Compound  Symmetry  Theory  Estimated lowest 4f→5d absorption energy of Ce³⁺ [eV]
N-melilite (Y$_2$Si$_3$O$_3$N$_4$)  -  r²SCAN+U ΔSCF, scaled to measurement  2.81
Sr$_2$Si$_5$N$_8$  No. 31  r²SCAN+U ΔSCF, scaled to measurement  2.75